With GFN1-xTB (tight binding), we obtain for tetragonal ordered In0.25Al0.75P in I-42m, tetragonal a unit cell volume of 361.7 Å³ and a number of atoms in the cell of 16.

Calculations on tetragonal PdPtBi4 in P4/mmm, tetragonal with r²SCAN+rVV10 yield a unit-cell volume of 155.3 Å³ and a number of atoms in the cell of 6.

With r2SCAN, we obtain for tetragonal ZrRh4Sn3 in I4/mmm, tetragonal a unit cell volume of 271.7 Å³, a number of atoms in the cell of 16 and a volume per atom of 16.98 Å³.

With SevenNet-0 (machine-learned potential), we obtain for orthorhombic BaPb5HfO8 in Immm, orthorhombic a unit cell volume of 572.3 Å³, a number of atoms in the cell of 30 and a volume per atom of 19.08 Å³.

Calculations on monoclinic Na2In2GeS6 in Cc, monoclinic with MS2 yield a unit-cell volume (Z = 4) of 1127 Å³.

Calculations on monoclinic Ba2AgAu6 in C2, monoclinic with r2SCAN yield a unit-cell volume (Z = 10) of 2211 Å³.

Calculations on hexagonal SrGaGe in P6_3/mmc, hexagonal with r2SCAN yield a unit cell volume of 298.7 Å³ and a number of atoms in the cell of 12.

Calculations on tetragonal Sc2AsS in I4_1/amd, tetragonal with r2SCAN yield a conventional cell volume (Z = 4) of 306.2 Å³.